Task: estimate the r²SCAN+rVV10 result for Mg4In3Bi2 (P-1).
Answer: electronic density of states N(E_F) with SO coupling 0.38 per eV per atom

Q: What does r2SCAN give for HfPd4Ti (C2/m)?
A: The electronic density of states N(E_F) with SO coupling is 0.50 per eV per atom.